According to DFT-HSE06, interstitial H in RuP3 (P-1) has a (+1/−1) charge transition level above the VBM of 1.64 eV and a (+1/−1) charge transition level below the CBM of 0.29 eV.

At the DD-RSH-CAM level, tellurium on the antimony site in Na₃SbO₃ (I4̄3m, No. 217) shows a (+1/0) charge transition level above the VBM of 3.96 eV, a (+1/0) charge transition level below the CBM of 1.51 eV, a (0/−1) charge transition level above the VBM of 4.83 eV, a (0/−1) charge transition level below the CBM of 0.65 eV, a (−1/−2) charge transition level above the VBM of 5.21 eV and a (−1/−2) charge transition level below the CBM of 0.27 eV.

According to DFT-r2SCAN, the silicon-tin pair (Si(Ga)–Sn(Ga)) in InGaZnO₄ (P2/m, No. 10) (ordered alloy) (remark: at or just beyond a band edge in HSE06) has a (+2/0) charge transition level above the VBM of 2.06 eV.

At the DFT-HSE06 level, an oxygen interstitial in YCo₃O₆ (C2/m, No. 12) (remark: further charges may be stable) shows a (0/−1) charge transition level above the VBM of 1.86 eV, a (0/−1) charge transition level below the CBM of 2.31 eV, a (−1/−2) charge transition level above the VBM of 2.86 eV and a (−1/−2) charge transition level below the CBM of 1.31 eV.

According to DFT-HSE06, nitrogen in an interstitial position in non-crystalline Zr₃₃.₃₃O₆₆.₆₇ (at.%) (site average) (remark: this method failed its lab check; a learned potential made the glass) has a (+1/0) charge transition level above the VBM of 2.53 eV, a (+1/0) charge transition level below the CBM of 2.68 eV, a (0/−1) charge transition level above the VBM of 2.52 eV, a (0/−1) charge transition level below the CBM of 2.69 eV, a (−1/−2) charge transition level above the VBM of 3.72 eV and a (−1/−2) charge transition level below the CBM of 1.49 eV.

At the DD-RSH-CAM level, phosphorus on the sulfur site in NaS₂ (I4̄2d, No. 122) (reduced coordinates (0.12, 0.65, 0.65), position 16e) shows a (+1/0) charge transition level above the VBM of 1.24 eV, a (+1/0) charge transition level below the CBM of 2.85 eV, a (0/−1) charge transition level above the VBM of 1.97 eV and a (0/−1) charge transition level below the CBM of 2.12 eV.

According to DFT-r2SCAN, As on Ge's site next to C on Ge's site in diamond-cubic Ge (Fd-3m) has a (+1/0) charge transition level above the VBM of 0.11 eV and a (0/−1) charge transition level above the VBM of 0.39 eV.

At the DFT-HSE06 level, selenium on the antimony site in half-Heusler ScNiSb (remark: further charges may be stable) shows a (+1/0) charge transition level above the VBM of 0.37 eV and a (+1/0) charge transition level below the CBM of 0.03 eV.

According to DD-RSH-CAM, O vacancy in La3NbO4Se2F2 (Pnma) (site 4c at 0.28 0.25 0.4) (remark: further charges may be stable; By its imaginary polar vibration the perfect crystal would distort at 0 K, and these numbers are for the undistorted form) has a (+2/+1) charge transition level above the VBM of 1.87 eV, a (+2/+1) charge transition level below the CBM of 1.39 eV, a (+1/0) charge transition level above the VBM of 2.27 eV and a (+1/0) charge transition level below the CBM of 0.99 eV.

At the DFT-HSE06 level, the nitrogen-vacancy pair (N(O)–V(Al)) in alpha-Al₂O₃ (remark: N_O–v_Al(-4) may not be converged; N_O–v_Al can rearrange into a lower defect) shows a (−3/−4) charge transition level above the VBM of 4.34 eV and a (−3/−4) charge transition level below the CBM of 3.77 eV.

At the DFT-HSE06 level, a calcium-site vacancy in novgorodovaite (Ca₂(C₂O₄)Cl₂·2H₂O) shows a (0/−2) charge transition level above the VBM of 2.87 eV and a (0/−2) charge transition level below the CBM of 2.39 eV.

At the DFT-HSE06 level, the manganese-nitrogen pair (Mn(Ga)–Nᵢ) in GaN shows a (+2/+1) charge transition level above the VBM of 0.39 eV, a (+2/+1) charge transition level below the CBM of 2.81 eV, a (+1/0) charge transition level above the VBM of 0.98 eV, a (+1/0) charge transition level below the CBM of 2.22 eV, a (0/−1) charge transition level above the VBM of 2.39 eV and a (0/−1) charge transition level below the CBM of 0.81 eV.

According to DFT-HSE06, magnesium on the gallium site in alpha-Ga₄GeO₈ (Wyckoff 4i, at 0.24 0 0.64 in direct coordinates) (remark: further charges may be stable) has a (+1/0) charge transition level above the VBM of 0.36 eV, a (+1/0) charge transition level below the CBM of 3.92 eV, a (0/−1) charge transition level above the VBM of 0.93 eV and a (0/−1) charge transition level below the CBM of 3.35 eV.

At the r²SCAN with HSE06 band edges level, an aluminum interstitial in YAM (Y₄Al₂O₉) (remark: further charges may be stable) shows a (+3/+1) charge transition level above the VBM of 4.68 eV, a (+3/+1) charge transition level below the CBM of 1.45 eV, a (+1/0) charge transition level above the VBM of 5.49 eV, a (+1/0) charge transition level below the CBM of 0.64 eV, a (0/−3) charge transition level above the VBM of 5.63 eV and a (0/−3) charge transition level below the CBM of 0.49 eV.

At the DFT-HSE06 level, F on Se's site in Cd2SeS (P3m1) shows a (+1/0) charge transition level above the VBM of 1.71 eV and a (+1/0) charge transition level below the CBM of 0.02 eV.

At the r²SCAN with HSE06 band edges level, an oxygen-site vacancy in La₃GaO₆ (Cmc2₁, No. 36) (site multiplicity 8, Wyckoff letter b, coordinates 0.16, 0.01, 0.27) (remark: further charges may be stable) shows a (+2/+1) charge transition level above the VBM of 3.52 eV, a (+2/+1) charge transition level below the CBM of 1.97 eV, a (+1/0) charge transition level above the VBM of 4.64 eV and a (+1/0) charge transition level below the CBM of 0.84 eV.

According to DFT-HSE06, thulium on the tellurium site in Ta₆O₁₃(TeO₃)₂ (P6₃/m, No. 176) (remark: 4f levels left out) has a (+3/+1) charge transition level above the VBM of 1.14 eV, a (+3/+1) charge transition level below the CBM of 3.19 eV, a (+1/−1) charge transition level above the VBM of 2.10 eV and a (+1/−1) charge transition level below the CBM of 2.23 eV.

According to r²SCAN with HSE06 band edges, magnesium on the aluminum site in ZnAl₁₀O₁₆ (R3m, No. 160) (3a site at (0, 0, 0.62)) (remark: further charges may be stable) has a (0/−1) charge transition level above the VBM of 1.29 eV and a (0/−1) charge transition level below the CBM of 5.11 eV.

According to DFT-HSE06, a scandium-site vacancy in Rb₂TbScTe₄ (P2/m, No. 10) (remark: 4f levels left out) has a (−1/−3) charge transition level above the VBM of 0.76 eV and a (−1/−3) charge transition level below the CBM of 0.95 eV.

According to DFT-HSE06, fluorine on the oxygen site in Cu₂ScGaO₄ (P3̄m1, No. 164) (Wyckoff position 2d (1/3, 2/3, 0.09)) has a (+1/0) charge transition level above the VBM of 2.46 eV and a (+1/0) charge transition level below the CBM of 0.06 eV.

At the DFT-HSE06 level, the boron-phosphorus pair (B(C)–P(Si)) in 4H-SiC shows a (+1/0) charge transition level above the VBM of 0.11 eV and a (+1/0) charge transition level below the CBM of 3.03 eV.

At the r²SCAN+rVV10 with HSE06 band edges level, barium on the rubidium site in RbTi₂Br₉ (P2/c, No. 13) shows a (+1/0) charge transition level above the VBM of 1.89 eV and a (+1/0) charge transition level below the CBM of 0.80 eV.

At the PBE0 level, the fluorine-vacancy pair (F(O)–V(N)) in Si₂N₂O (Cmc2₁, No. 36) (remark: F_O–v_N(+4) may not be converged; F_O–v_N can rearrange into a lower defect; at or just beyond a band edge in HSE06) shows a (+4/+2) charge transition level above the VBM of 0.36 eV and a (+4/+2) charge transition level below the CBM of 7.00 eV.

At the r²SCAN with HSE06 band edges level, vanadium on the copper site in AgCu₂PS₄ (Pmn2₁, No. 31) shows a (+2/+1) charge transition level above the VBM of 0.42 eV, a (+2/+1) charge transition level below the CBM of 2.00 eV, a (+1/0) charge transition level above the VBM of 1.48 eV, a (+1/0) charge transition level below the CBM of 0.95 eV, a (0/−2) charge transition level above the VBM of 1.82 eV and a (0/−2) charge transition level below the CBM of 0.60 eV.